Computed values

According to PBEsol, harmonic, corundum-type indium sulfide has a maximum phonon frequency (PBEsol) of 333 cm⁻¹, a PBEsol minimum phonon frequency ω_min (negative if imaginary, otherwise set to 0) of 0 cm⁻¹, a lowest zone-centre optic phonon frequency in PBEsol (negative values denote imaginary modes) of 62 cm⁻¹, an In-projected mean phonon frequency from PBEsol of 112 cm⁻¹ and a DFT-PBEsol per-axis ⟨u²⟩^(1/2) of In at T = 298 K of 0.106 Å.
At the PBEsol, harmonic level, Tb2MnN3 (space group Immm, No. 71) shows a maximum phonon frequency (PBEsol) of 729 cm⁻¹, a PBEsol minimum phonon frequency ω_min (negative if imaginary, otherwise set to 0) of 0 cm⁻¹ and a minimum PBEsol ω_opt at Γ (< 0 if imaginary) of 119 cm⁻¹.
At the PBEsol, harmonic level, TaNbSn (space group I4mm, No. 107) shows a maximum phonon frequency (PBEsol) of 230 cm⁻¹, a PBEsol minimum phonon frequency ω_min (negative if imaginary, otherwise set to 0) of 0 cm⁻¹, a minimum PBEsol ω_opt at Γ (< 0 if imaginary) of 153 cm⁻¹, a Sn-projected mean phonon frequency from PBEsol of 146 cm⁻¹, a DFT-PBEsol per-axis ⟨u²⟩^(1/2) of Sn at T = 298 K of 0.066 Å and a DFT-PBEsol per-axis ⟨u²⟩^(1/2) of Sn at T = 0 K of 0.033 Å.